Simulation summary

compound	symmetry	functional	mean Bader basin volume V_Bader of Ba [Å3]	mean Bader basin volume V_Bader of Mg [Å3]	mean Bader basin volume V_Bader of Ga [Å3]	mean Bader basin volume V_Bader of Al [Å3]
ordered BaMg2Ga1.5Al0.5	P-4m2	r2SCAN	29.6	9.7	42.9	37.1